| formula | symmetry | functional | remark | result |
|---|---|---|---|---|
| olivine lithium nickel phosphate | - | AM05 | - | unit-cell volume (28 atoms) 272.7 Å³; volume per atom 9.740 Å³ |
| Nb2MoB2C2 | R-3m | rev-vdW-DF2 | - | unit cell volume (hexagonal axes, 21 atoms) 212.3 Å³ |
| KZr6Te2 | I4/mmm | r2SCAN+rVV10 | - | volume of the conventional unit cell 452.5 Å³; number of atoms in the cell 18 |
| B31 nickel monosilicide | - | SevenNet-l3i5 (machine-learned potential) | - | volume of the unit cell (8 atoms) 97.53 Å³ |
| In5ScN6 | Pmm2 | PBEsol | - | volume of the conventional unit cell 182.3 Å³; number of formula units Z 1 |
| Li6CoPb2 | P-62m | MACE-MPA-0 (machine-learned potential) | - | cell volume (9 atoms) 171.9 Å³; volume per atom 19.10 Å³ |
| PrPd2Si2 | I4/mmm | PBEsol | not the ground state | volume of the conventional unit cell (10 atoms) 170.8 Å³ |
| CsNa2SbSe4 | I-42m | SCAN+rVV10 | - | unit-cell volume 526.2 Å³; number of atoms in the cell 16; volume per atom 32.89 Å³ |